{"compound": "BaZn2As2", "space_group": "Pnma", "system": "wavelength: 940, thickness: 600, diameter: 5, bias: 1.2, gap: HSE06, bands: hse06", "method": "a photodiode's simulation (drift-diffusion, with HSE06's gap and carriers and r2SCAN's spectrum)", "photodiode 3 dB bandwidth [GHz]": 18.31, "QE at 940 nm [%]": 38, "bandwidth-efficiency product [GHz]": 7.01, "photocurrent density at saturation [A/cm²]": 8949.1}